DFT results

Mo in P6₃/mmc, No. 194
functional: GGA-PBE
conventional cell volume (2 atoms): 32.16 Å³